[r2SCAN] SrCuTeO6 (space group P312): shear modulus = 46.0 GPa, Young's modulus = 120 GPa, Poisson ratio = 0.30, density = 5.10 g/cm³, hydrostatic bulk modulus = 94.4 GPa, universal anisotropy index = 0.91
[HSE06] HfTiN2S (space group I4mm), ε_biax = +0.5% in the (001) plane: lowest optical phonon at the zone centre (negative if imaginary) = 61.63 cm⁻¹
[r2SCAN] Ba3Sc2WO9 (space group P-3m1), (10-11) slab, outermost layer BaO, subsurface ScO2, from the bulk band edges: surface electron affinity = 2.5 eV
[HSE06] SiGeO4 (space group P21), periodic 2/2 multilayer (remark: doubtful): hole mass (harmonic mean over directions) = 2.346 m_e
[HSE06] C19H16ClNO2 (space group P-1): calculated least direct gap = 3.78 eV, calculated band gap with spin-orbit coupling = 3.74 eV
[HSE06] Ti3MoGa2 (space group Cmmm) (remark: without LO-TO splitting): top optical phonon = 324 cm-1
[r2SCAN] ZrRhIrSn (space group I-4m2): elastic constant (C11) = 266 GPa, elastic constant (C12) = 172 GPa, elastic constant (C13) = 159 GPa, elastic constant (C33) = 319 GPa, elastic constant (C44) = 73.2 GPa, elastic constant (C66) = 145 GPa
[HSE06] ErCuPb (space group P63mc): undoped Seebeck coefficient (300 K) = -10 μV/K, undoped Seebeck coefficient (600 K) = -19 μV/K, undoped Seebeck coefficient (900 K) = -27 μV/K
[r2SCAN+rVV10] TeO2/GaS vdW heterojunction: binding energy = 13.82 meV/Å², spacing = 3.134 Å, interface dipole = 0.014 eV
[r2SCAN] Hf2CrRh (space group P4/mmm): volume = 17 Å³/atom
[r2SCAN+rVV10] cubic LaAlO3 (110)/cubic ZrN (100) interface (remark: carriers leaked into the film; an idealized interface; this method failed its lab check): inverse interface capacitance with relaxed ions = -0.1 m²/F, added equivalent oxide thickness with relaxed ions = 0.0 Å
[r2SCAN+rVV10 with HSE06 band edges] Pnma MoO3(100) on Pm-3m PbTiO3(110): valence offset (film less substrate) = -2.84 eV, conduction offset (film less substrate) = -2.35 eV